First-principles data

At the r2SCAN meta-GGA level, YSc5In6 in Immm (remark: metallic, and in good metals electrons carry most of the heat) shows a Pugh's ratio B/G of 1.87, a longitudinal sound velocity vL of 4.43 km/s, a transverse speed of sound of 2.48 km/s, an average speed of sound of 2.76 km/s, a Debye temperature (ΘD) of 289 K and a κph,min of 0.65 W/mK.
According to r2SCAN meta-GGA, NdTeF in P4/nmm has a Pugh's ratio B/G of 1.89, a longitudinal sound velocity vL of 4.24 km/s, a transverse speed of sound of 2.36 km/s, an average speed of sound of 2.63 km/s, a Debye temperature (ΘD) of 277 K and a κph,min of 0.63 W/mK.
According to r2SCAN meta-GGA, Ba₄SrIn₆ in P-6m2, No. 187 (remark: metallic, and in good metals electrons carry most of the heat) has a Pugh's ratio B/G of 2.23, a longitudinal sound velocity vL of 2.87 km/s, a transverse speed of sound of 1.52 km/s, an average speed of sound of 1.70 km/s, a Debye temperature (ΘD) of 153 K and a κph,min of 0.30 W/mK.
According to r2SCAN meta-GGA, Mg₂In₇ in P-31m, No. 162 (remark: metallic, and in good metals electrons carry most of the heat) has a Pugh's ratio B/G of 5.68, a longitudinal sound velocity vL of 2.64 km/s, a transverse speed of sound of 0.99 km/s, an average speed of sound of 1.13 km/s, a Debye temperature (ΘD) of 115 K and a κph,min of 0.30 W/mK.
According to r2SCAN meta-GGA, TiTaCo₂ in P4/mmm, No. 123 (remark: metallic, and in good metals electrons carry most of the heat) has a Pugh's ratio B/G of 2.23, a longitudinal sound velocity vL of 5.39 km/s, a transverse speed of sound of 2.85 km/s, an average speed of sound of 3.19 km/s, a Debye temperature (ΘD) of 395 K and a κph,min of 1.1 W/mK.
At the r2SCAN meta-GGA level, Sc5Re24 in I-43m (remark: metallic, and in good metals electrons carry most of the heat) shows a Pugh's ratio B/G of 2.61, a longitudinal sound velocity vL of 5.15 km/s, a transverse speed of sound of 2.60 km/s, an average speed of sound of 2.91 km/s, a Debye temperature (ΘD) of 346 K and a κph,min of 0.92 W/mK.
According to r2SCAN+rVV10, Rb₄SnS₄ in P-43n, No. 218 has a Pugh's ratio B/G of 2.61, a longitudinal sound velocity vL of 3.26 km/s, a transverse speed of sound of 1.64 km/s, an average speed of sound of 1.84 km/s, a Debye temperature (ΘD) of 170 K and a κph,min of 0.35 W/mK.
According to r2SCAN meta-GGA, RuAg₂Zn₅ in I4/mmm, No. 139 (remark: metallic, and in good metals electrons carry most of the heat) has a Pugh's ratio B/G of 2.78, a longitudinal sound velocity vL of 4.49 km/s, a transverse speed of sound of 2.21 km/s, an average speed of sound of 2.49 km/s, a Debye temperature (ΘD) of 303 K and a κph,min of 0.83 W/mK.
At the r2SCAN meta-GGA level, ThCr2Si2-type SmIr₂Si₂ (remark: metallic, and in good metals electrons carry most of the heat) shows a Pugh's ratio B/G of 1.56, a longitudinal sound velocity vL of 5.34 km/s, a transverse speed of sound of 3.14 km/s, an average speed of sound of 3.48 km/s, a Debye temperature (ΘD) of 404 K and a κph,min of 0.99 W/mK.
At the r2SCAN meta-GGA level, Ba₅Ho₈Zn₄O₂₁ in I4/m, No. 87 shows a Pugh's ratio B/G of 2.12, a longitudinal sound velocity vL of 5.22 km/s, a transverse speed of sound of 2.81 km/s, an average speed of sound of 3.13 km/s, a Debye temperature (ΘD) of 387 K and a κph,min of 1.0 W/mK.
According to r2SCAN+rVV10, BiSb₂As in R3m, No. 160 (remark: metallic, and in good metals electrons carry most of the heat) has a Pugh's ratio B/G of 1.97, a longitudinal sound velocity vL of 2.69 km/s, a transverse speed of sound of 1.48 km/s, an average speed of sound of 1.65 km/s, a Debye temperature (ΘD) of 157 K and a κph,min of 0.32 W/mK.
According to r2SCAN meta-GGA, Ba4SrSn5O15 in P4/mmm has a Pugh's ratio B/G of 1.57, a longitudinal sound velocity vL of 6.51 km/s, a transverse speed of sound of 3.82 km/s, an average speed of sound of 4.24 km/s, a Debye temperature (ΘD) of 524 K and a κph,min of 1.4 W/mK.
According to r2SCAN meta-GGA, monoclinic PrAl₃(BO₃)₄ has a Pugh's ratio B/G of 2.26, a longitudinal sound velocity vL of 8.73 km/s, a transverse speed of sound of 4.61 km/s, an average speed of sound of 5.15 km/s, a Debye temperature (ΘD) of 730 K and a κph,min of 2.3 W/mK.
At the r2SCAN meta-GGA level, ScRu3Al2 in Cmmm (remark: metallic, and in good metals electrons carry most of the heat) shows a Pugh's ratio B/G of 2.23, a longitudinal sound velocity vL of 6.13 km/s, a transverse speed of sound of 3.25 km/s, an average speed of sound of 3.63 km/s, a Debye temperature (ΘD) of 445 K and a κph,min of 1.2 W/mK.
At the r2SCAN+rVV10 level, Cs3AsO3S in P21/m shows a Pugh's ratio B/G of 2.02, a longitudinal sound velocity vL of 3.16 km/s, a transverse speed of sound of 1.73 km/s, an average speed of sound of 1.93 km/s, a Debye temperature (ΘD) of 196 K and a κph,min of 0.43 W/mK.
At the r2SCAN meta-GGA level, ZrRuC in P-62m, No. 189 (remark: metallic, and in good metals electrons carry most of the heat) shows a Pugh's ratio B/G of 1.97, a longitudinal sound velocity vL of 6.98 km/s, a transverse speed of sound of 3.84 km/s, an average speed of sound of 4.28 km/s, a Debye temperature (ΘD) of 547 K and a κph,min of 1.5 W/mK.
At the r2SCAN+U level, ZnNiF5 in P21/c shows a Pugh's ratio B/G of 1.81, a longitudinal sound velocity vL of 5.17 km/s, a transverse speed of sound of 2.91 km/s, an average speed of sound of 3.24 km/s, a Debye temperature (ΘD) of 429 K and a κph,min of 1.2 W/mK.
At the r2SCAN meta-GGA level, CaIr₃Si₂ in Imma, No. 74 (remark: metallic, and in good metals electrons carry most of the heat) shows a Pugh's ratio B/G of 1.92, a longitudinal sound velocity vL of 5.34 km/s, a transverse speed of sound of 2.96 km/s, an average speed of sound of 3.29 km/s, a Debye temperature (ΘD) of 389 K and a κph,min of 0.98 W/mK.
According to r2SCAN meta-GGA, Ti₂MnIr₂AuGa₂ in Pmm2, No. 25 (remark: metallic, and in good metals electrons carry most of the heat) has a Pugh's ratio B/G of 2.56, a longitudinal sound velocity vL of 4.43 km/s, a transverse speed of sound of 2.24 km/s, an average speed of sound of 2.52 km/s, a Debye temperature (ΘD) of 305 K and a κph,min of 0.82 W/mK.
At the r2SCAN meta-GGA level, Sr₂MgZn₂ in Immm, No. 71 (remark: metallic, and in good metals electrons carry most of the heat) shows a Pugh's ratio B/G of 1.96, a longitudinal sound velocity vL of 3.65 km/s, a transverse speed of sound of 2.01 km/s, an average speed of sound of 2.24 km/s, a Debye temperature (ΘD) of 218 K and a κph,min of 0.45 W/mK.
At the r2SCAN meta-GGA level, Nb₆VRu in I4/mmm, No. 139 (remark: metallic, and in good metals electrons carry most of the heat) shows a Pugh's ratio B/G of 3.06, a longitudinal sound velocity vL of 5.52 km/s, a transverse speed of sound of 2.63 km/s, an average speed of sound of 2.96 km/s, a Debye temperature (ΘD) of 344 K and a κph,min of 0.91 W/mK.
According to r2SCAN meta-GGA, ScAl₂Ge₂ in P-3m1, No. 164 (remark: metallic, and in good metals electrons carry most of the heat) has a Pugh's ratio B/G of 2.10, a longitudinal sound velocity vL of 5.61 km/s, a transverse speed of sound of 3.02 km/s, an average speed of sound of 3.38 km/s, a Debye temperature (ΘD) of 376 K and a κph,min of 0.91 W/mK.
According to r2SCAN meta-GGA, Pt5Zn2Si in Pbam (remark: metallic, and in good metals electrons carry most of the heat) has a Pugh's ratio B/G of 3.08, a longitudinal sound velocity vL of 4.36 km/s, a transverse speed of sound of 2.08 km/s, an average speed of sound of 2.34 km/s, a Debye temperature (ΘD) of 286 K and a κph,min of 0.80 W/mK.
At the r2SCAN+rVV10 level, monoclinic K₂SnCl₆ shows a Pugh's ratio B/G of 2.51, a longitudinal sound velocity vL of 3.01 km/s, a transverse speed of sound of 1.54 km/s, an average speed of sound of 1.72 km/s, a Debye temperature (ΘD) of 171 K and a κph,min of 0.38 W/mK.
At the r2SCAN meta-GGA level, CoAsTe in Pmn2₁, No. 31 shows a Pugh's ratio B/G of 1.37, a longitudinal sound velocity vL of 5.35 km/s, a transverse speed of sound of 3.25 km/s, an average speed of sound of 3.59 km/s, a Debye temperature (ΘD) of 405 K and a κph,min of 0.94 W/mK.
According to r2SCAN meta-GGA, CuGa₂ in Fm-3m, No. 225 (remark: metallic, and in good metals electrons carry most of the heat) has a Pugh's ratio B/G of 2.54, a longitudinal sound velocity vL of 4.45 km/s, a transverse speed of sound of 2.26 km/s, an average speed of sound of 2.54 km/s, a Debye temperature (ΘD) of 301 K and a κph,min of 0.79 W/mK.
At the r2SCAN meta-GGA level, ordered Sc₃In₀.₇₅Al₀.₂₅ in P4/mmm, No. 123 (remark: metallic, and in good metals electrons carry most of the heat) shows a Pugh's ratio B/G of 1.49, a longitudinal sound velocity vL of 5.49 km/s, a transverse speed of sound of 3.27 km/s, an average speed of sound of 3.62 km/s, a Debye temperature (ΘD) of 379 K and a κph,min of 0.83 W/mK.
At the r2SCAN meta-GGA level, Ti₅TaIr₂ in P-4m2, No. 115 (remark: metallic, and in good metals electrons carry most of the heat) shows a Pugh's ratio B/G of 3.46, a longitudinal sound velocity vL of 5.00 km/s, a transverse speed of sound of 2.28 km/s, an average speed of sound of 2.57 km/s, a Debye temperature (ΘD) of 305 K and a κph,min of 0.84 W/mK.
At the r2SCAN meta-GGA level, W₃MnB₄ in Pmm2, No. 25 (remark: metallic, and in good metals electrons carry most of the heat) shows a Pugh's ratio B/G of 1.53, a longitudinal sound velocity vL of 6.62 km/s, a transverse speed of sound of 3.91 km/s, an average speed of sound of 4.34 km/s, a Debye temperature (ΘD) of 600 K and a κph,min of 1.7 W/mK.
At the r2SCAN+rVV10 level, K₃Fe₂Se₄ in Pnma, No. 62 shows a Pugh's ratio B/G of 1.83, a longitudinal sound velocity vL of 3.41 km/s, a transverse speed of sound of 1.92 km/s, an average speed of sound of 2.13 km/s, a Debye temperature (ΘD) of 211 K and a κph,min of 0.44 W/mK.
At the r2SCAN meta-GGA level, ordered Hf₀.₅Ti₀.₅FeIrGa in P-4m2, No. 115 shows a Pugh's ratio B/G of 1.86, a longitudinal sound velocity vL of 5.47 km/s, a transverse speed of sound of 3.06 km/s, an average speed of sound of 3.41 km/s, a Debye temperature (ΘD) of 422 K and a κph,min of 1.1 W/mK.
At the r2SCAN meta-GGA level, Pd₃Ag₄Bi in I4/mmm, No. 139 (remark: metallic, and in good metals electrons carry most of the heat) shows a Pugh's ratio B/G of 4.38, a longitudinal sound velocity vL of 3.59 km/s, a transverse speed of sound of 1.50 km/s, an average speed of sound of 1.70 km/s, a Debye temperature (ΘD) of 195 K and a κph,min of 0.54 W/mK.